DFT results

| crystal | symmetry | functional | result |
|---|---|---|---|
| Ti2Cu2GeSiAs2 | P-4m2 | r²SCAN | band centre from the Fermi level (filled shells, As 4p) -4.30 eV |
| Y6SnSe2S3 | C2/m | r²SCAN | band centre from the Fermi level (filled shells, Se 4p) -4.76 eV; electrons per atom (filled shells, S 3p) 4.6; band centre from the Fermi level (filled shells, S 3p) -5.50 eV |
| NbV2Se2S4 | P3m1 | r²SCAN+rVV10 | band centre from the Fermi level (filled shells, S 3p) -3.38 eV |
| Zr4C2Te | R-3m | r²SCAN | band centre from the Fermi level (filled shells, Te 5p) -4.11 eV |
| La6Sb2As3Te | C2/m | r²SCAN+rVV10 | band centre from the Fermi level (filled shells, Te 5s) -11.78 eV; electrons per atom (filled shells, Te 5p) 4.4; band centre from the Fermi level (filled shells, Te 5p) -3.51 eV |
| Rb2Tl2Cl5 | Ima2 | r²SCAN+rVV10 | band centre from the Fermi level (filled shells, Cl 3p) -3.04 eV |
| La2Ni4AsP3 | P-4m2 | r²SCAN | band centre from the Fermi level (filled shells, As 4s) -11.67 eV; electrons per atom (filled shells, As 4p) 3.5; band centre from the Fermi level (filled shells, As 4p) -4.46 eV; electrons per atom (filled shells, P 3p) 3.7; band centre from the Fermi level (filled shells, P 3p) -4.18 eV |
| UNi2SiC | Cmcm | r²SCAN | band centre from the Fermi level (filled shells, Si 3p) -3.83 eV; electrons per atom (filled shells, C 2p) 3.1; band centre from the Fermi level (filled shells, C 2p) -3.30 eV |